First-principles data

Compound	Space group	Functional	Result
As4 Cd2 Sn1	#62	r²SCAN+rVV10	rms vibrational amplitude of As in the a direction at 298 K 0.112 Å; u_rms(As) along b at 298 K 0.109 Å; √⟨u_c²⟩ of As at 298 K 0.111 Å
CoMoO3(SeO3)·H2O	#2	r²SCAN+U	rms vibrational amplitude of Co in the a direction at 298 K 0.091 Å; u_rms(Co) along b at 298 K 0.087 Å; √⟨u_c²⟩ of Co at 298 K 0.089 Å; rms vibrational amplitude of Mo in the a direction at 298 K 0.074 Å; u_rms(Mo) along b at 298 K 0.073 Å; √⟨u_c²⟩ of Mo at 298 K 0.073 Å
Ag1 Nb1 Rb2 S4	#70	r²SCAN+rVV10	rms vibrational amplitude of Nb in the a direction at 298 K 0.096 Å; u_rms(Nb) along b at 298 K 0.126 Å; √⟨u_c²⟩ of Nb at 298 K 0.130 Å; rms vibrational amplitude of S in the a direction at 298 K 0.135 Å; u_rms(S) along b at 298 K 0.162 Å; √⟨u_c²⟩ of S at 298 K 0.164 Å
Ge2 Hf1 O8 Zr1	#119	r2SCAN	√⟨u_c²⟩ of Hf at 298 K 0.053 Å; rms displacement of Hf perpendicular to c at 298 K 0.055 Å; √⟨u_c²⟩ of Zr at 298 K 0.053 Å; rms displacement of Zr perpendicular to c at 298 K 0.055 Å; √⟨u_c²⟩ of Ge at 298 K 0.046 Å; rms displacement of Ge perpendicular to c at 298 K 0.060 Å
CaSeO4·2H2O	#15	r²SCAN+rVV10	rms vibrational amplitude of Ca in the a direction at 298 K 0.098 Å; u_rms(Ca) along b at 298 K 0.108 Å; √⟨u_c²⟩ of Ca at 298 K 0.107 Å; rms vibrational amplitude of H in the a direction at 298 K 0.227 Å; u_rms(H) along b at 298 K 0.170 Å; √⟨u_c²⟩ of H at 298 K 0.181 Å
Ag2 Al1 Mn1 Se4	#82	r²SCAN+rVV10	√⟨u_c²⟩ of Ag at 298 K 0.202 Å; rms displacement of Ag perpendicular to c at 298 K 0.175 Å; √⟨u_c²⟩ of Mn at 298 K 0.139 Å; rms displacement of Mn perpendicular to c at 298 K 0.141 Å; √⟨u_c²⟩ of Al at 298 K 0.138 Å; rms displacement of Al perpendicular to c at 298 K 0.134 Å
RbLuO2	R-3m	r2SCAN	√⟨u_c²⟩ of Rb at 298 K 0.098 Å; rms displacement of Rb perpendicular to c at 298 K 0.101 Å; √⟨u_c²⟩ of Lu at 298 K 0.072 Å; rms displacement of Lu perpendicular to c at 298 K 0.061 Å; √⟨u_c²⟩ of O at 298 K 0.081 Å; rms displacement of O perpendicular to c at 298 K 0.076 Å
Zr2O(AsO4)2	Cmce	r2SCAN	rms vibrational amplitude of O in the a direction at 298 K 0.115 Å; u_rms(O) along b at 298 K 0.103 Å; √⟨u_c²⟩ of O at 298 K 0.098 Å
Bi2 Br1 O4 Pr1	#123	r2SCAN	√⟨u_c²⟩ of Br at 298 K 0.133 Å; rms displacement of Br perpendicular to c at 298 K 0.129 Å
As1 Mg1 Mn1 O6	#163	r²SCAN+U	√⟨u_c²⟩ of O at 298 K 0.081 Å; rms displacement of O perpendicular to c at 298 K 0.072 Å
Hf7 O16 Ti1	#1	r2SCAN	rms vibrational amplitude of Hf in the a direction at 298 K 0.055 Å; u_rms(Hf) along b at 298 K 0.055 Å; √⟨u_c²⟩ of Hf at 298 K 0.055 Å; rms vibrational amplitude of Ti in the a direction at 298 K 0.059 Å; u_rms(Ti) along b at 298 K 0.077 Å; √⟨u_c²⟩ of Ti at 298 K 0.057 Å
Co1 Cs1 S3 Tm1	#63	r²SCAN+rVV10	rms vibrational amplitude of Cs in the a direction at 298 K 0.121 Å; u_rms(Cs) along b at 298 K 0.120 Å; √⟨u_c²⟩ of Cs at 298 K 0.172 Å; rms vibrational amplitude of Tm in the a direction at 298 K 0.080 Å; u_rms(Tm) along b at 298 K 0.111 Å; √⟨u_c²⟩ of Tm at 298 K 0.083 Å
Al1 Mn1 O3	#2	r²SCAN+U	rms vibrational amplitude of O in the a direction at 298 K 0.063 Å; u_rms(O) along b at 298 K 0.062 Å; √⟨u_c²⟩ of O at 298 K 0.064 Å
Tl3ThF7	Cmcm	r2SCAN	rms vibrational amplitude of F in the a direction at 298 K 0.161 Å; u_rms(F) along b at 298 K 0.152 Å; √⟨u_c²⟩ of F at 298 K 0.137 Å
Ca2 Mn1 O6 Rh1	#11	r²SCAN+U	rms vibrational amplitude of Ca in the a direction at 298 K 0.079 Å; u_rms(Ca) along b at 298 K 0.079 Å; √⟨u_c²⟩ of Ca at 298 K 0.077 Å; rms vibrational amplitude of Mn in the a direction at 298 K 0.057 Å; u_rms(Mn) along b at 298 K 0.056 Å; √⟨u_c²⟩ of Mn at 298 K 0.056 Å
P1 S2 Sc1 Se2	#2	r²SCAN+rVV10	rms vibrational amplitude of Sc in the a direction at 298 K 0.100 Å; u_rms(Sc) along b at 298 K 0.108 Å; √⟨u_c²⟩ of Sc at 298 K 0.136 Å; rms vibrational amplitude of P in the a direction at 298 K 0.097 Å; u_rms(P) along b at 298 K 0.103 Å; √⟨u_c²⟩ of P at 298 K 0.128 Å
Pb(N3)Cl	P21/m	r2SCAN	rms vibrational amplitude of Pb in the a direction at 298 K 0.159 Å; u_rms(Pb) along b at 298 K 0.155 Å; √⟨u_c²⟩ of Pb at 298 K 0.149 Å; rms vibrational amplitude of N in the a direction at 298 K 0.135 Å; u_rms(N) along b at 298 K 0.136 Å; √⟨u_c²⟩ of N at 298 K 0.140 Å
Cu2 O2 S2 Sr2 Zn1	#139	r2SCAN	√⟨u_c²⟩ of Sr at 298 K 0.085 Å; rms displacement of Sr perpendicular to c at 298 K 0.086 Å; √⟨u_c²⟩ of Cu at 298 K 0.128 Å; rms displacement of Cu perpendicular to c at 298 K 0.154 Å; √⟨u_c²⟩ of Zn at 298 K 0.149 Å; rms displacement of Zn perpendicular to c at 298 K 0.066 Å
Ag1 Ba1 Ca2 F8	#2	r2SCAN	rms vibrational amplitude of Ca in the a direction at 298 K 0.097 Å; u_rms(Ca) along b at 298 K 0.101 Å; √⟨u_c²⟩ of Ca at 298 K 0.097 Å; rms vibrational amplitude of F in the a direction at 298 K 0.128 Å; u_rms(F) along b at 298 K 0.124 Å; √⟨u_c²⟩ of F at 298 K 0.122 Å
Ag6 F12 Mg1	#148	r2SCAN	√⟨u_c²⟩ of Ag at 298 K 0.093 Å; rms displacement of Ag perpendicular to c at 298 K 0.129 Å; √⟨u_c²⟩ of Mg at 298 K 0.088 Å; rms displacement of Mg perpendicular to c at 298 K 0.099 Å; √⟨u_c²⟩ of F at 298 K 0.134 Å; rms displacement of F perpendicular to c at 298 K 0.147 Å
ZnSnSbAs	I212121	r²SCAN+rVV10	rms vibrational amplitude of Zn in the a direction at 298 K 0.122 Å; u_rms(Zn) along b at 298 K 0.123 Å; √⟨u_c²⟩ of Zn at 298 K 0.119 Å; rms vibrational amplitude of Sn in the a direction at 298 K 0.107 Å; u_rms(Sn) along b at 298 K 0.107 Å; √⟨u_c²⟩ of Sn at 298 K 0.105 Å
Cu1 Mn1 O8 P2	#11	r²SCAN+U	rms vibrational amplitude of Cu in the a direction at 298 K 0.102 Å; u_rms(Cu) along b at 298 K 0.068 Å; √⟨u_c²⟩ of Cu at 298 K 0.083 Å; rms vibrational amplitude of Mn in the a direction at 298 K 0.116 Å; u_rms(Mn) along b at 298 K 0.074 Å; √⟨u_c²⟩ of Mn at 298 K 0.083 Å
O3 Sr1 Te1	#14	r2SCAN	rms vibrational amplitude of Sr in the a direction at 298 K 0.100 Å; u_rms(Sr) along b at 298 K 0.085 Å; √⟨u_c²⟩ of Sr at 298 K 0.098 Å; rms vibrational amplitude of Te in the a direction at 298 K 0.092 Å; u_rms(Te) along b at 298 K 0.082 Å; √⟨u_c²⟩ of Te at 298 K 0.090 Å
Ca2 Mg1 S3	#164	r2SCAN	√⟨u_c²⟩ of Ca at 298 K 0.089 Å; rms displacement of Ca perpendicular to c at 298 K 0.086 Å; √⟨u_c²⟩ of Mg at 298 K 0.100 Å; rms displacement of Mg perpendicular to c at 298 K 0.107 Å; √⟨u_c²⟩ of S at 298 K 0.084 Å; rms displacement of S perpendicular to c at 298 K 0.085 Å
Cr1 O6 Pd1 Sn1	#102	r2SCAN	√⟨u_c²⟩ of Pd at 298 K 0.045 Å; rms displacement of Pd perpendicular to c at 298 K 0.050 Å; √⟨u_c²⟩ of Cr at 298 K 0.050 Å; rms displacement of Cr perpendicular to c at 298 K 0.059 Å; √⟨u_c²⟩ of Sn at 298 K 0.049 Å; rms displacement of Sn perpendicular to c at 298 K 0.059 Å
Cr1 F4 Tl1	#15	r²SCAN+U	rms vibrational amplitude of Tl in the a direction at 298 K 0.179 Å; u_rms(Tl) along b at 298 K 0.146 Å; √⟨u_c²⟩ of Tl at 298 K 0.208 Å; rms vibrational amplitude of Cr in the a direction at 298 K 0.092 Å; u_rms(Cr) along b at 298 K 0.073 Å; √⟨u_c²⟩ of Cr at 298 K 0.077 Å
F1 Fe1 O3 Te1	#14	r²SCAN+U	rms vibrational amplitude of Fe in the a direction at 298 K 0.088 Å; u_rms(Fe) along b at 298 K 0.078 Å; √⟨u_c²⟩ of Fe at 298 K 0.073 Å; rms vibrational amplitude of Te in the a direction at 298 K 0.078 Å; u_rms(Te) along b at 298 K 0.086 Å; √⟨u_c²⟩ of Te at 298 K 0.070 Å
Cr1 S14 Si2 Y6	#1	r2SCAN	rms vibrational amplitude of Y in the a direction at 298 K 0.096 Å; u_rms(Y) along b at 298 K 0.085 Å; √⟨u_c²⟩ of Y at 298 K 0.086 Å; rms vibrational amplitude of Cr in the a direction at 298 K 0.109 Å; u_rms(Cr) along b at 298 K 0.079 Å; √⟨u_c²⟩ of Cr at 298 K 0.090 Å
Cl1 Co2 H3 O3	#12	r²SCAN+U	rms vibrational amplitude of Co in the a direction at 298 K 0.096 Å; u_rms(Co) along b at 298 K 0.095 Å; √⟨u_c²⟩ of Co at 298 K 0.096 Å; rms vibrational amplitude of O in the a direction at 298 K 0.102 Å; u_rms(O) along b at 298 K 0.097 Å; √⟨u_c²⟩ of O at 298 K 0.101 Å
Na5TaO5	C2/c	r2SCAN	rms vibrational amplitude of Na in the a direction at 298 K 0.106 Å; u_rms(Na) along b at 298 K 0.118 Å; √⟨u_c²⟩ of Na at 298 K 0.104 Å; rms vibrational amplitude of Ta in the a direction at 298 K 0.069 Å; u_rms(Ta) along b at 298 K 0.074 Å; √⟨u_c²⟩ of Ta at 298 K 0.073 Å
Ba2 Nb5 O9	#123	r2SCAN	√⟨u_c²⟩ of Ba at 298 K 0.078 Å; rms displacement of Ba perpendicular to c at 298 K 0.078 Å; √⟨u_c²⟩ of Nb at 298 K 0.053 Å; rms displacement of Nb perpendicular to c at 298 K 0.051 Å; √⟨u_c²⟩ of O at 298 K 0.072 Å; rms displacement of O perpendicular to c at 298 K 0.074 Å
Al1 Cu1 S1 Se1	#9	r2SCAN	rms vibrational amplitude of Se in the a direction at 298 K 0.089 Å; u_rms(Se) along b at 298 K 0.091 Å; √⟨u_c²⟩ of Se at 298 K 0.095 Å; rms vibrational amplitude of S in the a direction at 298 K 0.090 Å; u_rms(S) along b at 298 K 0.092 Å; √⟨u_c²⟩ of S at 298 K 0.087 Å